We ran r²SCAN+rVV10 on amorphous Ti51Bi40Nb9 oxide (remark: a learned potential made the glass) and found that its average Born effective charge of Bi is 4.59 e, its average Born effective charge of Nb is 6.23 e, its average Born effective charge of O is -2.73 e and its average Born effective charge of Ti is 5.12 e.

We ran r²SCAN+rVV10 on a-Ti₂₀.₆Nb₇.₉La₄.₃O₆₇.₃ (remark: a learned potential made the glass) and found that its average Born effective charge of La is 4.61 e, its average Born effective charge of Nb is 6.13 e, its average Born effective charge of O is -2.59 e and its average Born effective charge of Ti is 5.12 e.

We ran r²SCAN+rVV10 on a-Ti₂₈Pb₂.₇W₂.₇O₆₆.₇ (remark: a learned potential made the glass) and found that its average Born effective charge of O is -2.62 e, its average Born effective charge of Pb is 3.50 e, its average Born effective charge of Ti is 5.28 e and its average Born effective charge of W is 6.44 e.

We ran r²SCAN+rVV10 on a-Al₁₈.₅Ti₁₂.₅Ta₄.₆O₆₄.₃ (remark: a learned potential made the glass) and found that its average Born effective charge of Al is 3.10 e, its average Born effective charge of O is -2.19 e, its average Born effective charge of Ta is 5.71 e and its average Born effective charge of Ti is 4.54 e.

When amorphous Si68Al18Ca14 oxynitride with 25% N is calculated with r²SCAN+rVV10 (remark: a learned potential made the glass), the average Born effective charge of Al is 2.77 e, the average Born effective charge of Ca is 2.40 e, the average Born effective charge of N is -2.13 e, the average Born effective charge of O is -1.82 e and the average Born effective charge of Si is 3.15 e.

When a-Hf₁₉.₁Y₈.₅Al₃.₉Ti₃.₉O₆₄.₆ is calculated with r²SCAN+rVV10 (remark: a learned potential made the glass), the average Born effective charge of Al is 3.00 e, the average Born effective charge of Hf is 4.92 e, the average Born effective charge of O is -2.42 e, the average Born effective charge of Ti is 4.61 e and the average Born effective charge of Y is 3.90 e.

When a-Ta₁₇.₁Ti₁₃.₄O₆₉.₅ is calculated with r²SCAN+rVV10 (remark: a learned potential made the glass), the average Born effective charge of O is -2.56 e, the average Born effective charge of Ta is 6.37 e and the average Born effective charge of Ti is 5.17 e.

When a-B₁₉.₅Zn₉.₅Al₇.₄Ca₆.₉O₅₆.₇ is calculated with r²SCAN+rVV10 (remark: a learned potential made the glass), the average Born effective charge of Al is 2.69 e, the average Born effective charge of B is 2.11 e, the average Born effective charge of Ca is 2.38 e, the average Born effective charge of O is -1.71 e and the average Born effective charge of Zn is 2.03 e.

We ran r²SCAN+rVV10 on a-Si₂₆.₅Zr₇.₆La₆O₂₄.₅N₃₅.₃ (remark: a learned potential made the glass) and found that its average Born effective charge of La is 4.16 e, its average Born effective charge of N is -2.60 e, its average Born effective charge of O is -2.22 e, its average Born effective charge of Si is 3.27 e and its average Born effective charge of Zr is 4.47 e.

We ran r²SCAN+rVV10 on a-Ti₂₀.₂Ta₇.₅Sc₃.₃Zr₁.₆O₆₇.₄ (remark: a learned potential made the glass) and found that its average Born effective charge of O is -2.58 e, its average Born effective charge of Sc is 4.07 e, its average Born effective charge of Ta is 6.32 e, its average Born effective charge of Ti is 5.14 e and its average Born effective charge of Zr is 5.61 e.

We ran r²SCAN+rVV10 on a-Pb₁₇Nb₁₀.₂Zr₇.₆Bi₃O₆₂.₂ (remark: a learned potential made the glass; the cells have voids) and found that its average Born effective charge of Bi is 3.88 e, its average Born effective charge of Nb is 5.49 e, its average Born effective charge of O is -2.58 e, its average Born effective charge of Pb is 3.09 e and its average Born effective charge of Zr is 5.14 e.

We ran r²SCAN+rVV10 on a-Si₃₁.₆Al₂O₆₆.₃ (remark: a learned potential made the glass; the cells have voids) and found that its average Born effective charge of Al is 2.60 e, its average Born effective charge of O is -1.61 e and its average Born effective charge of Si is 3.20 e.